DFT results

r2SCAN on a learned potential's paths predicts that Fᵢ diffusion in Sr₃LaC₂N₄F₅ (Cm) (ion charge: -1, path: the easiest that leads in all three directions) has an E_m (3D) of 0.51 eV.